At the r2SCAN+rVV10, harmonic level, rhombohedral TlBiTe2 (thallium bismuth telluride) (R-3m) (element: Tl) shows a ratio of the lowest phonon gap's upper edge to its lower (1 if there is no gap) by r2SCAN of 1, a zero-point energy by r2SCAN of 13.1 meV per atom, a vibrational entropy at 298 K by r2SCAN of 217.6 J/(mol K), a mean frequency of Tl's vibrations by r2SCAN of 43 cm⁻¹, a mean force constant of Tl by r2SCAN of 25 N/m and a root-mean-square displacement of Tl along one axis at 0 K by r2SCAN of 0.0454 Å.
At the r2SCAN, harmonic level, monoclinic SrMgVN3 (P21) shows a ratio of the lowest phonon gap's upper edge to its lower (1 if there is no gap) by r2SCAN of 1.04, a zero-point energy by r2SCAN of 72.1 meV per atom and a vibrational entropy at 298 K by r2SCAN of 112.8 J/(mol K).
At the PET-OMAD-S (machine-learned potential) level, NiSe2 (Pa-3) shows a lowest optical phonon at the zone centre (negative if imaginary) of 96.04 cm⁻¹, a mean linear thermal expansion coefficient at 300 K of 14.91 10⁻⁶/K, a mean Grüneisen parameter at 300 K of 1.950, a heat capacity at constant pressure at 300 K of 72.96 J/(mol K) and an entropy at 298.15 K of 100.68 J/(mol K). Experiment gives it a heat capacity of 18.04 cal/(mol K) (298 K) and a standard entropy of 24.74 cal/(mol K) (pyrite, powder, 298.15 K, calorimetry).
According to PBEsol, harmonic, Y2O3 (R-3c) has a ratio of the lowest phonon gap's upper edge to its lower (1 if there is no gap) by PBEsol of 1, a zero-point energy by PBEsol of 57.1 meV per atom and a vibrational entropy at 298 K by PBEsol of 104.5 J/(mol K). When Y2O3 (Ia-3) is measured, the standard entropy is 99.08 J/(mol K) (298 K).
According to PBEsol, quasi-harmonic to first order, at constant pressure, with the electrons' part, if any, LiRh2P (Fm-3m) has a heat capacity at constant pressure at 300 K by PBEsol of 89.2 J/(mol K).
At the a learned potential, quasi-harmonic to first order, at constant pressure, on a structure that the potential relaxed and DFT didn't level, CaCN2 (Pnnm) shows a heat capacity at constant pressure at 300 K by a learned potential of 67.6 J/(mol K). When CaCN2 (F5_1, R-3m) is measured, the heat capacity is 83.2 J/(mol K) (298 K).
At the a learned potential, harmonic, on a structure that the potential relaxed and DFT didn't level, CaBeAl3 (I4mm) shows a ratio of the lowest phonon gap's upper edge to its lower (1 if there is no gap) by a learned potential of 1.11, a zero-point energy by a learned potential of 49.2 meV per atom and a vibrational entropy at 298 K by a learned potential of 115.5 J/(mol K).
According to GGA-PBEsol, Al2Ir (P4/mmm) has a mean linear thermal expansion coefficient at 300 K of 6.183 10⁻⁶/K, a mean Grüneisen parameter at 300 K of 1.270, a heat capacity at constant pressure at 300 K of 68.34 J/(mol K) and an entropy at 298.15 K of 89.82 J/(mol K).
According to PET-OMAD-S (machine-learned potential), TiNi2Al (Fm-3m) has a lowest optical phonon at the zone centre (negative if imaginary) of 114.6 cm⁻¹, a mean linear thermal expansion coefficient at 300 K of 12.73 10⁻⁶/K, a mean Grüneisen parameter at 300 K of 2.040, a heat capacity at constant pressure at 300 K of 93.56 J/(mol K) and an entropy at 298.15 K of 119.32 J/(mol K).
At the PET-OMAD-S (machine-learned potential) level, smithsonite (zinc carbonate) (ZnCO3) shows a lowest optical phonon at the zone centre (negative if imaginary) of 141.7 cm⁻¹, a mean linear thermal expansion coefficient at 300 K of 9.637 10⁻⁶/K, a mean Grüneisen parameter at 300 K of 1.261, a heat capacity at constant pressure at 300 K of 79.95 J/(mol K) and an entropy at 298.15 K of 81.55 J/(mol K). In experiments on it, the linear thermal expansion coefficient is 9.07 10⁻⁶/K (calcite type, in the basal plane, 298 K), the heat capacity is 80.52 J/(mol K) (smithsonite, single crystal, 298 K) and the standard entropy is 82.4 J/(mol K) (smithsonite, 298 K).
According to PET-OMAD-S (machine-learned potential), cubic NiRuAl2 (Fm-3m) has a mean linear thermal expansion coefficient at 300 K of 9.636 10⁻⁶/K, a mean Grüneisen parameter at 300 K of 1.802, a heat capacity at constant pressure at 300 K of 89.28 J/(mol K) and an entropy at 298.15 K of 95.12 J/(mol K).
At the PBEsol, quasi-harmonic to first order, at constant pressure, with the electrons' part, if any level, orthorhombic CuSi4P3 (Pmm2) shows a heat capacity at constant pressure at 300 K by PBEsol of 164.8 J/(mol K).
At the PBEsol, quasi-harmonic to first order, at constant pressure level, griceite (lithium fluoride) (LiF) shows a heat capacity at constant pressure at 300 K by PBEsol of 43.8 J/(mol K). In the lab, it shows a heat capacity of 41.9 J/(mol K) (298.15 K).
According to harmonic phonons (r2SCAN+U, with PBEsol+U's Born charges), rhombohedral LiMoO2 (R-3m) has a most imaginary phonon (negative, or 0 if there is none) by r2SCAN+U of 0 cm⁻¹, a top of the phonon spectrum by r2SCAN+U of 641 cm⁻¹, a mean phonon frequency by r2SCAN+U of 341 cm⁻¹, a ratio of the lowest phonon gap's upper edge to its lower (1 if there is no gap) by r2SCAN+U of 1.06, a zero-point energy by r2SCAN+U of 63.4 meV per atom and a vibrational entropy at 298 K by r2SCAN+U of 75.6 J/(mol K).
At the harmonic phonons (r2SCAN+U, with PBEsol+U's Born charges) level, orthorhombic LiNi2MnO4 (Cmmm) shows a ratio of the lowest phonon gap's upper edge to its lower (1 if there is no gap) by r2SCAN+U of 1, a zero-point energy by r2SCAN+U of 63.4 meV per atom, a vibrational entropy at 298 K by r2SCAN+U of 141.6 J/(mol K) and a harmonic heat capacity at 298 K by r2SCAN+U of 157.6 J/(mol K).
At the PET-OMAD-S (machine-learned potential) level, wurtzite CdS (P63mc) shows a lowest optical phonon at the zone centre (negative if imaginary) of 41.04 cm⁻¹, a mean linear thermal expansion coefficient at 300 K of 3.799 10⁻⁶/K, a mean Grüneisen parameter at 300 K of 0.441, a heat capacity at constant pressure at 300 K of 46.42 J/(mol K) and an entropy at 298.15 K of 73.06 J/(mol K). As measured, CdS (P63mc) has a linear thermal expansion coefficient of 4 10⁻⁶/K (wurtzite), a Grüneisen parameter of 0.61 (298 K), a heat capacity of 47.4 J/(mol K) (wurtzite, 298 K) and a standard entropy of 17 cal/(mol K) (298.16 K).